Formula, Symmetry, Theory, Result
NiSi, "Pmmn, No. 59", GGA-PBEsol, volume of the conventional unit cell (Z = 2) 45.23 Å³
CuIn5Te8, P-42m, r²SCAN+rVV10, unit cell volume (14 atoms) 478.0 Å³
Mg3ZnSn3, "Cmmm, No. 65", r²SCAN, cell volume 653.8 Å³; number of formula units Z 4; volume per atom 23.35 Å³
C15 SrRh2, -, r²SCAN, conventional cell volume 455.5 Å³; number of atoms in the cell 24; volume per atom 18.98 Å³
ordered AlP0.4As0.6, "C2, No. 5", SOGGA, cell volume V (20 atoms) 434.8 Å³
HfZr3N4, "Pm-3m, No. 221", r²SCAN, volume of the unit cell 95.52 Å³; number of formula units Z 1
Mo2CrRuN4, "P-3m1, No. 164", optB88-vdW, cell volume V (Z = 1) 77.29 Å³
BaSr2, "Pnma, No. 62", r²SCAN, conventional cell volume 722.8 Å³; number of atoms in the cell 12; volume per atom 60.23 Å³